Calculated properties

Compound & Symmetry & Functional & Remark & Result \\
\hline
orthorhombic Ag3Ca4Li & Pmm2 & PBEsol & - & unit-cell volume 212.6 Å³; number of formula units Z 1; volume per atom 26.58 Å³ \\
Ba3InO4F & I4/mcm & HSE06 & - & unit cell volume 652.3 Å³; number of formula units Z 4 \\
tetragonal CrNb9 & P4/mmm & r2SCAN & - & cell volume 172.9 Å³; number of formula units Z 1 \\
MnCo5 & P4/mmm & PBEsol & doubtful & unit cell volume 61.60 Å³; number of formula units Z 1 \\
1T-platinum(IV) sulfide & - & r2SCAN+D3(BJ) & - & volume of the unit cell (Z = 1) 55.59 Å³ \\
tetragonal F4PtRb2 & I4/mmm & PBE & - & unit-cell volume 319.2 Å³; number of formula units Z 2; volume per atom 22.80 Å³ \\
rhombohedral InF3 (indium(III) fluoride) & R-3c & r2SCAN+rVV10 & - & cell volume V (hexagonal axes, 24 atoms) 335.0 Å³ \\
trigonal Rh9TaZr2 & P-3m1 & r2SCAN+SOC & - & volume of the unit cell 178.9 Å³; number of atoms in the cell 12 \\
NaCl-type ytterbium monophosphide & - & vdW-DF-cx & - & unit-cell volume (Z = 4) 170.3 Å³; volume per atom 21.29 Å³ \\
tetragonal AgBi3Te4 & I4/mmm & PBEsol & - & conventional cell volume 490.7 Å³; number of formula units Z 2 \\
orthorhombic AlAs5Ga3In & Imm2 & PET-MAD-S 1.6 (machine-learned potential) & - & unit cell volume 478.4 Å³; number of atoms in the cell 20; volume per atom 23.92 Å³ \\
tetragonal C2CuK & P4/mmm & LDA+SOC & - & unit cell volume (4 atoms) 82.15 Å³ \\
cubic K2SnF6 (potassium hexafluorostannate(IV)) & Fm-3m & r2SCAN & - & unit-cell volume 598.0 Å³; number of formula units Z 4; volume per atom 16.61 Å³ \\
monoclinic Fe3Ga3HfIr2RhTi2 & Cm & r2SCAN & - & unit-cell volume (24 atoms) 326.1 Å³ \\
hexagonal NbS (niobium monosulfide) & P-6m2 & LDA & - & unit-cell volume (Z = 1) 29.66 Å³ \\
monoclinic B8CrMo & C2/m & LDA & - & conventional cell volume 154.0 Å³; number of atoms in the cell 20 \\